{"formula": "SbTeSe glass (atomic ratio Sb:Te:Se = 27:38:35)", "xc": "r2SCAN with HSE06's shift", "remark": "a learned potential made the glass", "n at 1550 nm": 4.420}
{"formula": "GeSeS glass (atomic ratio Ge:Se:S = 5:35:60)", "xc": "r2SCAN with HSE06's shift", "remark": "a learned potential made the glass", "n at 1550 nm": 2.228}
{"formula": "InSeS glass (atomic ratio In:Se:S = 10:19:71)", "xc": "r2SCAN with HSE06's shift", "remark": "a learned potential made the glass", "n at 1550 nm": 2.262}
{"formula": "amorphous Ge29Sb18S53", "xc": "r2SCAN with HSE06's shift", "remark": "a learned potential made the glass", "n at 1550 nm": 3.019}
{"formula": "GeSiTeSe glass (atomic ratio Ge:Si:Te:Se = 39:10:31:20)", "xc": "r2SCAN with HSE06's shift", "remark": "a learned potential made the glass", "n at 1550 nm": 3.904}
{"formula": "GeAsSe glass (atomic ratio Ge:As:Se = 17:7:76)", "xc": "r2SCAN with HSE06's shift", "remark": "a learned potential made the glass", "n at 1550 nm": 2.496}
{"formula": "SiTe glass (atomic ratio Si:Te = 27:73)", "xc": "r2SCAN with HSE06's shift", "remark": "a learned potential made the glass", "n at 1550 nm": 3.111}
{"formula": "amorphous Sb21Te59S20", "xc": "r2SCAN with HSE06's shift", "remark": "a learned potential made the glass", "n at 1550 nm": 4.546}
{"formula": "SiAsSe glass (atomic ratio Si:As:Se = 40:24:36)", "xc": "r2SCAN with HSE06's shift", "remark": "a learned potential made the glass", "n at 1550 nm": 2.764}
{"formula": "GeTeS glass (atomic ratio Ge:Te:S = 20:12:68)", "xc": "r2SCAN with HSE06's shift", "remark": "a learned potential made the glass", "n at 1550 nm": 2.306}
{"formula": "GeTeSe glass (atomic ratio Ge:Te:Se = 43:24:33)", "xc": "r2SCAN with HSE06's shift", "remark": "a learned potential made the glass", "n at 1550 nm": 3.785}
{"formula": "AsTeS glass (atomic ratio As:Te:S = 27:65:8)", "xc": "r2SCAN with HSE06's shift", "remark": "a learned potential made the glass", "n at 1550 nm": 4.461}
{"formula": "GeSbSe glass (atomic ratio Ge:Sb:Se = 27:34:39)", "xc": "r2SCAN with HSE06's shift", "remark": "a learned potential made the glass", "n at 1550 nm": 4.359}
{"formula": "amorphous Sb46Te39Se15", "xc": "r2SCAN with HSE06's shift", "remark": "a learned potential made the glass", "n at 1550 nm": 4.848}
{"formula": "GeSeS glass (atomic ratio Ge:Se:S = 16:75:9)", "xc": "r2SCAN with HSE06's shift", "remark": "a learned potential made the glass", "n at 1550 nm": 2.476}
{"formula": "amorphous As31Ge27S27Se15", "xc": "r2SCAN with HSE06's shift", "remark": "a learned potential made the glass", "n at 1550 nm": 2.970}